DFT results

amorphous Hf53Al34Sr13 oxynitride with 46% N | r2SCAN+rVV10 (remark: a learned potential made the glass) | harmonic cV at 500 K: 0.383 J/g·K | harmonic cV at 600 K: 0.398 J/g·K
amorphous Fe–Nb–B (70 at.% Fe, 8 at.% Nb and 22 at.% B) | DFT-r2SCAN (remark: a learned potential made the glass) | harmonic cV at 100 K: 0.221 J/g·K | harmonic cV at 150 K: 0.317 J/g·K | harmonic cV at 200 K: 0.375 J/g·K | harmonic cV at 250 K: 0.412 J/g·K | harmonic cV at 300 K: 0.436 J/g·K | harmonic cV at 400 K: 0.465 J/g·K
amorphous Hf-Si-O-N (cation ratio Hf:Si = 71:29, N/(N+O) = 0.43) | r2SCAN+rVV10 (remark: a learned potential made the glass) | harmonic cV at 500 K: 0.355 J/g·K | harmonic cV at 600 K: 0.370 J/g·K
amorphous Zr–Si (68 at.% Zr and 32 at.% Si) | DFT-r2SCAN (remark: a learned potential made the glass) | harmonic cV at 100 K: 0.203 J/g·K | harmonic cV at 150 K: 0.264 J/g·K | harmonic cV at 200 K: 0.295 J/g·K | harmonic cV at 250 K: 0.313 J/g·K | harmonic cV at 300 K: 0.324 J/g·K | harmonic cV at 400 K: 0.335 J/g·K
amorphous Ni69Si19Mg12 | DFT-r2SCAN (remark: a learned potential made the glass) | harmonic cV at 100 K: 0.254 J/g·K | harmonic cV at 150 K: 0.353 J/g·K | harmonic cV at 200 K: 0.408 J/g·K | harmonic cV at 250 K: 0.440 J/g·K | harmonic cV at 300 K: 0.460 J/g·K | harmonic cV at 400 K: 0.481 J/g·K
amorphous Co–Zr–B–P (55 at.% Co, 15 at.% Zr, 5 at.% B and 25 at.% P) | DFT-r2SCAN (remark: a learned potential made the glass) | harmonic cV at 500 K: 0.437 J/g·K | harmonic cV at 600 K: 0.444 J/g·K
amorphous Si62Ge24B14 oxide | r2SCAN+rVV10 (remark: a learned potential made the glass) | harmonic cV at 100 K: 0.251 J/g·K | harmonic cV at 150 K: 0.381 J/g·K | harmonic cV at 200 K: 0.489 J/g·K | harmonic cV at 250 K: 0.580 J/g·K | harmonic cV at 300 K: 0.657 J/g·K | harmonic cV at 400 K: 0.774 J/g·K
amorphous Sb–S (22 at.% Sb and 78 at.% S) | r2SCAN+rVV10 (remark: a learned potential made the glass) | harmonic cV at 100 K: 0.277 J/g·K | harmonic cV at 150 K: 0.348 J/g·K | harmonic cV at 200 K: 0.391 J/g·K | harmonic cV at 250 K: 0.418 J/g·K | harmonic cV at 300 K: 0.435 J/g·K | harmonic cV at 400 K: 0.453 J/g·K
amorphous In–As–Te (12 at.% In, 38 at.% As and 50 at.% Te) | r2SCAN+rVV10 (remark: a learned potential made the glass) | harmonic cV at 100 K: 0.183 J/g·K | harmonic cV at 150 K: 0.208 J/g·K | harmonic cV at 200 K: 0.219 J/g·K | harmonic cV at 250 K: 0.224 J/g·K | harmonic cV at 300 K: 0.228 J/g·K | harmonic cV at 400 K: 0.231 J/g·K
amorphous Si83Zr17 oxynitride with 16% N | r2SCAN+rVV10 (remark: a learned potential made the glass) | harmonic cV at 100 K: 0.221 J/g·K | harmonic cV at 150 K: 0.354 J/g·K | harmonic cV at 200 K: 0.466 J/g·K | harmonic cV at 250 K: 0.560 J/g·K | harmonic cV at 300 K: 0.638 J/g·K | harmonic cV at 400 K: 0.756 J/g·K
amorphous C65B28H7 at 3.063 g/cm³ | r2SCAN+rVV10 (remark: a learned potential made the glass; the glass is under strong stress) | harmonic cV at 500 K: 1.35 J/g·K | harmonic cV at 600 K: 1.55 J/g·K
amorphous Zr-La-O-N (cation ratio Zr:La = 85:15, N/(N+O) = 0.2) | r2SCAN+rVV10 (remark: a learned potential made the glass) | harmonic cV at 500 K: 0.492 J/g·K | harmonic cV at 600 K: 0.507 J/g·K
amorphous Hf70Al30 oxide | r2SCAN+rVV10 (remark: a learned potential made the glass) | harmonic cV at 500 K: 0.383 J/g·K | harmonic cV at 600 K: 0.398 J/g·K
amorphous Sn-Ga-In-O (cation ratio Sn:Ga:In = 39:37:24) | r2SCAN+rVV10 (remark: a learned potential made the glass) | harmonic cV at 100 K: 0.170 J/g·K | harmonic cV at 150 K: 0.253 J/g·K | harmonic cV at 200 K: 0.317 J/g·K | harmonic cV at 250 K: 0.366 J/g·K | harmonic cV at 300 K: 0.402 J/g·K | harmonic cV at 400 K: 0.447 J/g·K
amorphous Ge–As–S (26 at.% Ge, 39 at.% As and 35 at.% S) | r2SCAN+rVV10 (remark: a learned potential made the glass) | harmonic cV at 100 K: 0.244 J/g·K | harmonic cV at 150 K: 0.312 J/g·K | harmonic cV at 200 K: 0.350 J/g·K | harmonic cV at 250 K: 0.372 J/g·K | harmonic cV at 300 K: 0.385 J/g·K | harmonic cV at 400 K: 0.400 J/g·K
amorphous Zn-Sn-O (cation ratio Zn:Sn = 80:20) | r2SCAN+rVV10 (remark: a learned potential made the glass) | harmonic cV at 500 K: 0.525 J/g·K | harmonic cV at 600 K: 0.540 J/g·K